r²SCAN+rVV10 gives monoclinic La$_{6}$Sb$_{2}$Te$_{3}$Se in C2/m a states at the Fermi level of 0.46 per eV per atom.

BEEF-vdW gives tetragonal silver tungsten sulfide in I$\bar{4}$2m (using the Ag$_{2}$WSe$_{4}$ cell parameters) (remark: doubtful: it relaxed to a cell whose proportions differ from the given one's by over 8%; without LO-TO splitting) a top optical phonon of 431 cm-1.

DFT (r2SCAN) gives AgBiMo2O8 in I-4 a nearest neighbours (Mo–O) of 1.78 Å, a nearest neighbours (Bi–O) of 2.45 Å and a nearest neighbours (Ag–O) of 2.51 Å.

DFT (r2SCAN) gives orthorhombic TbPtC$_{2}$ in Amm2 a calculated band gap of 0.0 eV.